Calculated properties

With RPA on RPBE's orbitals, for r2SCAN's lowest face, we obtain for CrB-type NbB a surface energy by the RPA of 3.44 J/m².
With r2SCAN, we obtain for Zn6CuPd5 (Cmmm, No. 65) a colour CIELAB (L*) of 81, a colour CIELAB (a*) of 4, a colour CIELAB (b*) of 11 and a colour CIELAB (C*) of 12.
With r2SCAN+U, we obtain for the neutral O vacancy in ilmenite TiNiO3 (R-3, No. 148) (O-rich) a formation energy of 5.69 eV.
Calculations on the Al10Ge2O19(010) surface (Cmc21, No. 36) (AlO2-terminated, with Al beneath, from the bulk band edges) with r2SCAN yield a surface ionization energy of 7.85 eV.